CaMgSn₂N₄ (space group No. 166), substitutional Al on the Sn site | the study of a defect in HSE06 (with r2SCAN+rVV10's lattice and size correction) | E_C − E_D (HSE06): 2.38 eV | defect acceptor ionization energy E_A − E_V calculated with HSE06: 0.59 eV | HSE06 depth of the defect's deepest level from the nearer band edge: 0.59 eV
Bi7Ta3O18 (space group P1), Zr on Bi's site | the study of a defect in HSE06 (with r2SCAN's lattice and size correction) | E_C − E_D (HSE06): 0.54 eV | defect acceptor ionization energy E_A − E_V calculated with HSE06: 3.15 eV | HSE06 depth of the defect's deepest level from the nearer band edge: 0.54 eV
ordered BeSnAs₀.₅P₁.₅ (space group No. 5), substitutional In on the Be site | a hydrogen-like model (on r2SCAN's band mass) (remark: a hydrogen-like estimate) | E_C − E_D (HSE06): 0.03 eV | HSE06 depth of the defect's deepest level from the nearer band edge: 0.03 eV
alpha-Mg₂GeO₄, substitutional As on the Ge site | the study of a defect in HSE06 (with r2SCAN's lattice and size correction) | E_C − E_D (HSE06): 1.19 eV | defect acceptor ionization energy E_A − E_V calculated with HSE06: 4.35 eV | HSE06 depth of the defect's deepest level from the nearer band edge: 1.19 eV